Calculated properties

Calculations on spinel-type AlFe2O4 with r2SCAN yield a unit cell volume (Z = 8) of 565.0 Å³.